Simulation summary

G0W0 from r2SCAN (with r2SCAN's spin-orbit coupling added) run on Ag2Hg2SiS5 in C2 finished: theoretical least direct gap by G0W0 with spin-orbit coupling = 1.49 eV, theoretical excess of the least direct gap over the band gap by G0W0 with spin-orbit coupling = 0.00 eV
G0W0 from r2SCAN (with r2SCAN's spin-orbit coupling added) run on Ca4Ta6O19 in I23, #197 finished: theoretical least direct gap by G0W0 with spin-orbit coupling = 4.78 eV, theoretical excess of the least direct gap over the band gap by G0W0 with spin-orbit coupling = 0.00 eV
G0W0 from r2SCAN (with r2SCAN's spin-orbit coupling added) run on zircon-type BiVO4 finished: theoretical least direct gap by G0W0 with spin-orbit coupling = 3.95 eV, theoretical excess of the least direct gap over the band gap by G0W0 with spin-orbit coupling = 0.00 eV
G0W0 from r2SCAN (with r2SCAN's spin-orbit coupling added) run on trirutile-type MgTa2O6 finished: theoretical least direct gap by G0W0 with spin-orbit coupling = 4.85 eV, theoretical excess of the least direct gap over the band gap by G0W0 with spin-orbit coupling = 0.05 eV
G0W0 from r2SCAN (with r2SCAN's spin-orbit coupling added) run on Be2GeSiP4 in I-4, #82 finished: theoretical least direct gap by G0W0 with spin-orbit coupling = 2.12 eV, theoretical excess of the least direct gap over the band gap by G0W0 with spin-orbit coupling = 0.34 eV
G0W0 from r2SCAN (with r2SCAN's spin-orbit coupling added) run on Hf2(CN2)N2 in P-3m1, #164 finished: theoretical least direct gap by G0W0 with spin-orbit coupling = 4.02 eV, theoretical excess of the least direct gap over the band gap by G0W0 with spin-orbit coupling = 0.29 eV
G0W0 from r2SCAN (with r2SCAN's spin-orbit coupling added) run on Sr3Zn2As2S2 in C2/c finished: theoretical least direct gap by G0W0 with spin-orbit coupling = 2.82 eV, theoretical excess of the least direct gap over the band gap by G0W0 with spin-orbit coupling = 0.00 eV
G0W0 from r2SCAN (with r2SCAN's spin-orbit coupling added) run on SnTe in Pnma, #62 finished: theoretical least direct gap by G0W0 with spin-orbit coupling = 0.90 eV, theoretical excess of the least direct gap over the band gap by G0W0 with spin-orbit coupling = 0.38 eV
G0W0 from r2SCAN (with r2SCAN's spin-orbit coupling added) run on Sr3Sn2S7 in Pbam, #55 finished: theoretical least direct gap by G0W0 with spin-orbit coupling = 1.76 eV, theoretical excess of the least direct gap over the band gap by G0W0 with spin-orbit coupling = 0.15 eV
G0W0 from r2SCAN (with r2SCAN's spin-orbit coupling added) run on wurtzite MgTe finished: theoretical least direct gap by G0W0 with spin-orbit coupling = 4.08 eV, theoretical excess of the least direct gap over the band gap by G0W0 with spin-orbit coupling = 0.00 eV
G0W0 from r2SCAN (with r2SCAN's spin-orbit coupling added) run on BeTe2O3F4 in Pmn2_1, #31 finished: theoretical least direct gap by G0W0 with spin-orbit coupling = 6.55 eV, theoretical excess of the least direct gap over the band gap by G0W0 with spin-orbit coupling = 0.13 eV
G0W0 from r2SCAN (with r2SCAN's spin-orbit coupling added) run on Mg3Zr2O7 in Cmcm, #63 finished: theoretical least direct gap by G0W0 with spin-orbit coupling = 5.39 eV, theoretical excess of the least direct gap over the band gap by G0W0 with spin-orbit coupling = 0.00 eV